{"formula": "hexagonal close-packed nickel", "xc": "DFT (LDA)", "unit cell volume (2 atoms) [Å³]": 20.13}
{"formula": "alpha-aluminum oxide", "xc": "r²SCANh", "volume of the conventional unit cell (hexagonal axes) [Å³]": 252.6, "number of formula units Z": 6, "volume per atom [Å³]": 8.420}
{"formula": "SrCaY4O8", "sg": "Amm2", "xc": "SevenNet-0 (machine-learned potential)", "volume of the conventional unit cell [Å³]": 417.4, "number of formula units Z": 2}
{"formula": "Ga6AlN7", "sg": "R3m", "xc": "DFT (r2SCAN)", "unit cell volume (hexagonal axes, 42 atoms) [Å³]": 472.0, "volume per atom [Å³]": 11.24}
{"formula": "La2HfCo16", "sg": "R3m", "xc": "DFT-PBE", "unit cell volume (hexagonal axes, Z = 3) [Å³]": 770.1}
{"formula": "Mg4AlSn", "sg": "P4/mmm", "xc": "MS-B86bl", "unit cell volume [Å³]": 153.7, "number of atoms in the cell": 6}
{"formula": "YGa", "sg": "Cmcm", "xc": "revPBE+D3", "volume of the unit cell (Z = 4) [Å³]": 184.9}
{"formula": "YHf2", "sg": "P6/mmm", "xc": "DFT (r2SCAN)", "cell volume (3 atoms) [Å³]": 74.85}
{"formula": "Suzuki-type Li6CoCl8", "xc": "DFT (LDA)", "cell volume [Å³]": 980.1, "number of formula units Z": 4}
{"formula": "δ-titanium nitride", "xc": "DFT-PBE", "unit cell volume [Å³]": 76.65, "number of formula units Z": 4, "volume per atom [Å³]": 9.582}
{"formula": "Sr2MnPd4Ge3", "sg": "P-4m2", "xc": "DFT (r2SCAN)", "conventional cell volume [Å³]": 198.2, "number of atoms in the cell": 10, "volume per atom [Å³]": 19.82}
{"formula": "L12 TaIr3", "sg": "Pm-3m", "xc": "DFT (r2SCAN)", "volume of the conventional unit cell [Å³]": 59.24, "number of atoms in the cell": 4}